Simulation summary

PBEsol run on PdTe₂ (Pa3̄, #205) finished: unit cell volume = 284.0 Å³, number of atoms in the cell = 12, volume per atom = 23.67 Å³